1. Sr2Cu4ZnGe3 (#115): r2SCAN meta-GGA position of the reflectivity dip 410 nm, reflectivity at the dip 34 %